Crystal & Symmetry & Method & Result \\
\hline
orthorhombic MgSiN2 (100) with an orthorhombic AlGaN2 (010) [wurtzite (10-10)] overlayer & - & r2SCAN+rVV10 & work of separation W_sep 4.07 J m-2; shortest film–substrate distance 1.79 Å; interface dipole barrier 0.69 eV \\
Mg2Y3Hf & P4/mmm & DFT (PBEsol) & compression modulus 48 GPa \\